Computed values

formula & space group & theory & p-type Fermi-level pinning energy above the valence-band maximum [eV] & n-type doping limit below the conduction band minimum [eV] \\
\hline
cesium bismuth oxide (CsBiO$_2$) & No. 15 & the study of doping limits (r²SCAN+rVV10, against HSE06's band edges) & 0.32 & 0.34 \\